At the r²SCAN+U level, K2NiPtO6 (potassium nickel platinum oxide) (No. 15) shows a magnetic moment per formula unit of 0.00 μB.
At the r²SCAN+rVV10 level, MoBr3 (molybdenum bromide) (No. 189) shows a magnetic moment per formula unit of 2.0 μB.
At the r²SCAN+rVV10 level, Mn2PdTe6 (manganese palladium telluride) (No. 162) shows a magnetic moment per formula unit of 6.48 μB.
At the DFT (r2SCAN) level, GaAl2BN4 (P21) shows a magnetic moment per formula unit of 0.00 μB.
According to DFT (r2SCAN), BiNbO4 (Pnna) has a magnetic moment per formula unit of 0.00 μB.
According to DFT (r2SCAN), NaPd8 (I4/mmm) (remark: the magnetic order is undecided) has a magnetic moment per formula unit of 0.53 μB.
At the DFT (r2SCAN) level, the Lu-Y-Pt-In compound Lu3Y2Pt2In (No. 63) shows a magnetic moment per formula unit of 0.00 μB.
According to r²SCAN+U, Y11GeW12O48 (P1) (remark: the magnetic order is undecided) has a magnetic moment per formula unit of 1.00 μB.
According to r²SCAN+D4, (SCl3)(BF4) (No. 2) has a magnetic moment per formula unit of 0.00 μB.
At the r²SCAN+D4 level, rhombohedral TiF3 shows a magnetic moment per formula unit of 1.0 μB.
According to PBE+U, RbMn7O12 (rubidium manganese oxide) (No. 204) (remark: another spin order may be lower) has a magnetic moment per formula unit of 26.0 μB.
At the r²SCAN+rVV10 level, ScVWO7 (scandium vanadium tungsten oxide) (No. 198) shows a magnetic moment per formula unit of 0.00 μB.